AM05 run on AgCaSbO4 (space group I-4, #82) (remark: doubtful) finished: mean electronic relative permittivity = 3.403, long-wavelength refractive index (mean over directions) = 1.845
r2SCAN+rVV10 run on amorphous germanium-silicon-selenium (34 at.% Ge, 31 at.% Si and 35 at.% Se) (remark: a learned potential made the glass) finished: harmonic heat capacity (500 K) = 0.392 J/(g K), harmonic heat capacity (600 K) = 0.397 J/(g K)
r2SCAN+rVV10 run on Pbam Bi2Al4O9 (010)/F-43m AlP (110) interface finished: work of separation = 0.79 J/m², shortest distance across = 1.77 Å, interface dipole = -1.27 eV
HSE run on NbMn2CoO6 (space group P1, #1) finished: elastic Debye temperature = 478.0 K
HSE run on InRhHf4 (space group P4/mmm, #123) finished: density of states within about 0.2 eV of the Fermi level = 0.493 states/eV per atom
r2SCAN+rVV10 and HSE06 run on Cu(IO3)2 (copper(II) iodate) (space group P21/m, #11) finished: highest polar longitudinal frequency = 847 cm-1
r2SCAN with HSE06 band edges run on Al2MgSiN4 (space group I-42m, #121), hydrogen interstitial, in the growth that favours it most finished: formation energy with Fermi level in mid gap = 1.59 eV
HSE12s run on Te2Se, ultrathin sheet, two layers, turned 180°, Te over Se (remark: doubtful) finished: electron affinity = 5.30 eV
r²SCAN run on PtNbGe (space group Pnma, #62), neutral missing niobium atom finished: change of the net moment by a vacancy = 0.00 μB
HSE run on ZnMgLa2Te5 (space group Cmc21, #36), lithium replacing zinc finished: transition level above valence band (0/-1) = 0.02 eV, transition level below conduction band (0/-1) = 1.36 eV
r2SCAN+rVV10 run on amorphous As49Sb16S22Se13 (remark: a learned potential made the glass) finished: mean Born charge (As) = 0.44 e, mean Born charge (S) = -2.02 e, mean Born charge (Sb) = 2.62 e, mean Born charge (Se) = -1.64 e
rev-vdW-DF2 run on WSn3Te2S2Se4 (space group Pm, #6) finished: formation energy = -0.23 eV/atom
r2SCAN+rVV10 shifted to the HSE06 gap run on HoSmCl3 (space group C2/m, #12) (remark: 4f levels left out) finished: calculated onset above band gap = 0.15 eV, onset of direct absorption at 10 per μm = 1.48 eV, efficiency of an ideal solar cell 0.5 μm thick by direct absorption = 28.5 %
r²SCAN run on AlGa3P4 (space group I-42m, #121) (remark: signs depend on the cell's orientation) finished: ions' part of the Pockels coefficient (r63) = -0.49 pm/V, ions' part of the Pockels coefficient (r41) = -0.50 pm/V
r2SCAN+rVV10 run on Sr5As2OSe (space group Cmc21), at 300 K finished: lattice thermal conductivity = 1.3 W/(m K), isotopically pure lattice thermal conductivity = 1.3 W/(m K), lattice thermal conductivity in 100 nm grains = 1.1 W/(m K), lattice thermal diffusivity = 0.93 mm²/s, isochoric heat capacity = 1.39 MJ/(m³ K), heat capacity weighted anharmonic linewidth percent of frequency = 2.3
r2SCAN+rVV10 run on Sc6MgTe8 (space group Fm-3m, #225) finished: unscreened plasma energy of free electrons = 3.56 eV, lowest plasmon = 16.47 eV, sunlight absorbed by an opaque piece = 64 %, daylight through a 10 nm film = 55 %, mean interband ε2 from 800 to 2500 nm = 4.6
r2SCAN+rVV10 run on amorphous Si51Al38P11 oxide (remark: a learned potential made the glass; this method failed its lab check; its conductivities tend to be low) finished: Allen-Feldman thermal conductivity (100 K) = 0.456 W/(m K), Allen-Feldman thermal conductivity (150 K) = 0.648 W/(m K), Allen-Feldman thermal conductivity (200 K) = 0.785 W/(m K), Allen-Feldman thermal conductivity (250 K) = 0.885 W/(m K), Allen-Feldman thermal conductivity (400 K) = 1.06 W/(m K), Allen-Feldman thermal conductivity (500 K) = 1.12 W/(m K)
r²SCAN run on AgGeTeO6 (space group C2/c), at 600 K finished: median speed (heat carriers along the best direction) = 2.4 km/s, median lifetime (heat carriers along the best direction) = 7.0 ps
r2SCAN+rVV10 run on K3I2Br (space group P-3m1, #164) finished: energy above hull = 5 meV/atom, cohesive energy = 2.98 eV/atom, density = 3.11 g/cm³, formation energy with spin-orbit coupling = -1.773 eV/atom
r2SCAN+rVV10 run on InGaTe3 (space group Cc) finished: hole mass (at 4° from the normal to the ab plane) = 0.16 m_e, hole mass (along b) = 1.2 m_e, hole mass (at 4° from a) = 1.7 m_e
r²SCAN run on Al4Ag8Ca (space group I4/mmm, #139) finished: field gradient Vzz (Ca) = 0.36 ×10²¹ V/m², field gradient's asymmetry (Ca) = 0.00, quadrupole coupling size (Ca) = 0.357 MHz, highest NQR line (Ca) = 0.077 MHz, field gradient Vzz (Al) = -0.73 ×10²¹ V/m², field gradient's asymmetry (Al) = 0.11
r2SCAN+rVV10 run on amorphous Sn-In-Si-Zn-O (cation ratio Sn:In:Si:Zn = 57:20:14:9) (remark: a learned potential made the glass) finished: Cahill-Pohl minimum thermal conductivity at 300 K = 0.93 W/(m K), Cahill-Pohl minimum thermal conductivity at high temperature = 1.0 W/(m K), longitudinal speed of sound = 5.06 km/s, transverse speed of sound = 2.59 km/s
r2SCAN+U shifted to the HSE06 gap run on NiCdF6 (space group R-3, #148) finished: onset of direct absorption at 1 per μm = 4.05 eV, calculated onset above band gap = 0.08 eV, onset of direct absorption at 10 per μm = 4.20 eV, direct absorption at 589 nm = 0.00 per μm, efficiency of an ideal solar cell 0.5 μm thick by direct absorption = 0.0 %
r²SCAN run on In5Cu2Sr (space group Immm, #71) finished: reflectance (450 nm) = 67 %, reflectance (550 nm) = 73 %, reflectance (633 nm) = 74 %, reflectance (650 nm) = 73 %
GGA-PBEsol run on SnPd2Mg (space group Fm-3m, #225) finished: lowest optical phonon at the zone centre (negative if imaginary) = 99.68 cm⁻¹
HSE run on Sn8Be16RuGe7As32 (space group P-4, #81) finished: calculated band gap = 1.12 eV
r²SCAN run on Pt3IrMg4 (space group P4/mmm, #123) finished: nearest neighbours (Mg–Ir) = 2.67 Å, nearest neighbours (Mg–Pt) = 2.70 Å
r²SCAN run on NaSrBiO3 (space group P21/m) finished: energy above hull = 53 meV/atom, cohesive energy = 4.23 eV/atom, density = 6.26 g/cm³, formation energy with spin-orbit coupling = -1.880 eV/atom
r²SCAN run on Ga2Cu2Ni5 (space group C2/m, #12) finished: electrons per atom (filled shells, Ga 4p) = 2.6, band centre from the Fermi level (filled shells, Ga 4p) = -4.29 eV
r²SCAN run on RbAlBP2O9H (space group P21/c, #14) finished: bulk modulus = 54 GPa
HSE run on ThTe3 (thorium tritelluride) (space group P21/m, #11) finished: calculated layer band gap = 1.33 eV
r2SCAN+rVV10 run on WTlSbO6 (space group Ima2, #46), (011) facet finished: surface energy = 0.93 J/m2